Computed values

RPBE run on ordered Hf0.5Zr0.5O2 [I4_1/a, tetragonal] finished: unit-cell volume (24 atoms) = 282.6 Å³